Within r2SCAN, Ca6Ir2Au [Immm] is found to have a total spin magnetic moment with spin-orbit coupling of 0.19 μB per formula unit.